Simulation summary

Sc3Hf3NiGa2 (space group P-62m, no. 189)
functional: DFT-PBE
unit cell volume: 179.5 Å³
number of formula units Z: 1